Computed values

Cs$_{8}$Mo$_{3}$O$_{12}$(AsO$_{4}$) (P$\bar{1}$, No. 2), (100) surface plane
functional: DFT-r2SCAN
remark: on (100), C next to Cs, H to O
energy of dissociatively adsorbed CH$_{4}$ with adjacent fragments, using the r²SCAN functional: -0.39 eV